When Mn2RbCs3Cl8 (P-3m1, No. 164) is calculated with r2SCAN+U+rVV10, the distance to the next valence band of its spin is 0.00 eV.